Ca6ZrO8 (Fm-3m, no. 225) / r2SCAN meta-GGA / lattice vibrational entropy at 50 K: 9 J/(mol K) / lattice vibrational entropy at 100 K: 54 J/(mol K) / lattice vibrational entropy at 200 K: 182 J/(mol K) / lattice vibrational entropy at 298 K: 294 J/(mol K) / lattice vibrational entropy at 600 K: 528 J/(mol K) / lattice vibrational entropy at 1000 K: 712 J/(mol K)
ScTiN2 (R-3m, no. 166) / r2SCAN meta-GGA / lattice vibrational entropy at 50 K: 0.8 J/(mol K) / lattice vibrational entropy at 100 K: 7.6 J/(mol K) / lattice vibrational entropy at 200 K: 32.4 J/(mol K) / lattice vibrational entropy at 298 K: 58.0 J/(mol K) / lattice vibrational entropy at 600 K: 116.8 J/(mol K) / lattice vibrational entropy at 1000 K: 165.2 J/(mol K)
Zr4Ni2N (Fd-3m) / r2SCAN meta-GGA / lattice vibrational entropy at 50 K: 20.3 J/(mol K) / lattice vibrational entropy at 100 K: 69.3 J/(mol K) / lattice vibrational entropy at 200 K: 154.7 J/(mol K) / lattice vibrational entropy at 298 K: 214.9 J/(mol K) / lattice vibrational entropy at 600 K: 330.4 J/(mol K) / lattice vibrational entropy at 1000 K: 417.9 J/(mol K)
Gd3CCl3 (I4132, no. 214) / r2SCAN meta-GGA / lattice vibrational entropy at 50 K: 24.5 J/(mol K) / lattice vibrational entropy at 100 K: 78.4 J/(mol K) / lattice vibrational entropy at 200 K: 168.7 J/(mol K) / lattice vibrational entropy at 298 K: 231.0 J/(mol K) / lattice vibrational entropy at 600 K: 348.6 J/(mol K) / lattice vibrational entropy at 1000 K: 436.8 J/(mol K)
AlB2-type MnB2 (P6/mmm, no. 191) / r2SCAN meta-GGA / lattice vibrational entropy at 50 K: 0.9 J/(mol K) / lattice vibrational entropy at 100 K: 6.6 J/(mol K) / lattice vibrational entropy at 200 K: 22.8 J/(mol K) / lattice vibrational entropy at 298 K: 39.3 J/(mol K) / lattice vibrational entropy at 600 K: 79.5 J/(mol K) / lattice vibrational entropy at 1000 K: 114.6 J/(mol K); vs lab value: standard entropy = 34.5 J/(mol K) (hexagonal, 298.15 K)
Ti4GaC3 MAX phase / r2SCAN meta-GGA / lattice vibrational entropy at 50 K: 6.4 J/(mol K) / lattice vibrational entropy at 100 K: 27.2 J/(mol K) / lattice vibrational entropy at 200 K: 82.4 J/(mol K) / lattice vibrational entropy at 298 K: 133.6 J/(mol K) / lattice vibrational entropy at 600 K: 251.2 J/(mol K) / lattice vibrational entropy at 1000 K: 347.2 J/(mol K)
Gd2CF2 (P-3m1, no. 164) / r2SCAN meta-GGA / lattice vibrational entropy at 50 K: 11.0 J/(mol K) / lattice vibrational entropy at 100 K: 39.5 J/(mol K) / lattice vibrational entropy at 200 K: 93.5 J/(mol K) / lattice vibrational entropy at 298 K: 134.5 J/(mol K) / lattice vibrational entropy at 600 K: 215.5 J/(mol K) / lattice vibrational entropy at 1000 K: 278.0 J/(mol K)
Sr2Sn3O8 (C2/m, no. 12) / r2SCAN meta-GGA / lattice vibrational entropy at 50 K: 18 J/(mol K) / lattice vibrational entropy at 100 K: 69 J/(mol K) / lattice vibrational entropy at 200 K: 176 J/(mol K) / lattice vibrational entropy at 298 K: 266 J/(mol K) / lattice vibrational entropy at 600 K: 465 J/(mol K) / lattice vibrational entropy at 1000 K: 624 J/(mol K)